Computed values

| Formula | Space group | Case | Method | Remark | VBM depth below vacuum [eV] |
|---|---|---|---|---|---|
| Rb2HgO2 | I4/mmm | (110) slab, Rb2HgO2-terminated, with Rb2HgO2 beneath, from the bulk band edges | HSE06 | - | 4.8 |
| NiTa2O6 | P42/mnm | (100) surface, ending in 3 O over NiTa2, from the bulk band edges | r²SCAN+U | - | 8.4 |
| thortveitite-type Sc2Ge2O7 | - | (110) slab | r²SCAN | - | 7.7 |
| KHC2O4 | P21/c | (11-2) slab, O-terminated, with K beneath, from the bulk band edges | r²SCAN+rVV10 | - | 6.4 |
| BiSb3S6 | P21/m | (10-1) slab, S-terminated, with Sb and S beneath, from the bulk band edges | HSE06 | - | 5.9 |
| RbLiHgF6 | P312 | (11-20) slab, 10.8 Å thick | PBEsol | - | 7.9 |
| huntite-type NdFe3(BO3)4 | - | (10-11) slab, O-terminated, with O and Fe beneath, from the bulk band edges | HSE06 | 4f levels left out | 8.2 |
| pinchite (Hg5O4Cl2) | - | (130) slab, terminated by Cl (out of Hg2Cl), with Cl, HgO2, 2 O, Hg, 2 Hg (out of Hg2Cl) and 2 Hg beneath, from the bulk band edges | r²SCAN | - | 6.8 |
| BaCuF4 | Cmc21 | (010) surface, ending in F over F and Ba, from the bulk band edges | r²SCAN | - | 6.2 |
| ordered Cd0.25Zn0.75S0.5Te0.5 | P3m1 | (11-20) slab, 8.3 Å thick | PBEsol | - | 5.5 |
| CsGdO2 | P63/mmc | (0001) slab | r²SCAN+rVV10 | - | 1.9 |
| β-Gd2B4O9 | - | (10-1) slab | r²SCAN | - | 7.2 |
| Ca2CrTaO6 | P21/c | (001) surface, ending in Ca2O2 over 2 O, from the bulk band edges | HSE06 | - | 4.6 |
| ordered HfS1.2Se0.8 | C2/m | 2D slab, 1-layer-thick film | optB88-vdW | - | 6.3 |
| ordered Hf0.6Ti0.4S2 | C2/m | 2D slab, 1-layer-thick film | rVV10 | - | 6.3 |
| Mo3S2Se4 | - | sheet | r²SCAN | doubtful | 5.5 |
| BaLaAuTe3 | Cmcm | (001) slab, terminated by a half layer of BaAuTe, with Te beneath, from the bulk band edges | HSE06 | - | 4.9 |
| Fr5Br4I | Immm | (100) surface, 5.2 Å film | HSEsol | - | 5.9 |
| C3H8Cl5N2NaO2Os | P-1 | (100) slab, H-terminated, with H, C (out of CHN), N (out of HNClO), Cl, C, HClO (out of HNClO), H, HN (out of CHN), C, NaOs and H beneath, from the bulk band edges | r²SCAN+rVV10 | - | 5.3 |
| C3H4KN3OS3 | P-1 | (101) slab, NS3-terminated, with C3H3N beneath, from the bulk band edges | HSE06 | - | 6.3 |
| Ga2AlAs3 | I-4m2 | (116) slab | r²SCAN | - | 5.3 |
| BaSn3O4 | P-62c | (10-10) surface, ending in Sn over 2 O, from the bulk band edges | HSE06 | - | 5.3 |
| MgCd2Se2S | Cmc21 | (110) slab, MgCdSeS-terminated, with MgCdSeS beneath, from the bulk band edges | HSE06 | - | 6.6 |
| CuAlCOCl4 | P-1 | (001) slab, Cl-terminated, with Cl and CuAlCO beneath, from the bulk band edges | r²SCAN+rVV10 | - | 7.7 |